rhombohedral InLiS [R-3m] by PET-OMat-S (machine-learned potential) → volume of the unit cell (hexagonal axes) 906.1 Å³, number of formula units Z 12, volume per atom 25.17 Å³